First-principles data

When a nearest-neighbor Mg_Si–V_C pair in 4H-SiC (P63mc) is calculated with r²SCAN, the lowest total energy found for defects 3.61 Å apart minus that of the nearest pair in the -2 charge state is 1.63 eV.
When a nearest-neighbor In_Sn–V_O pair in rutile SnO2 is calculated with r²SCAN, the lowest total energy found for defects 3.61 Å apart minus that of the nearest pair in the +1 charge state is 0.62 eV, the lowest total energy found for defects 3.81 Å apart minus that of the nearest pair in the +1 charge state is 0.47 eV, the lowest total energy found for defects 4.26 Å apart minus that of the nearest pair in the +1 charge state is 0.59 eV, the lowest total energy found for defects 4.67 Å apart minus that of the nearest pair in the +1 charge state is 0.35 eV and the lowest total energy found for defects 4.83 Å apart minus that of the nearest pair in the +1 charge state is 0.57 eV.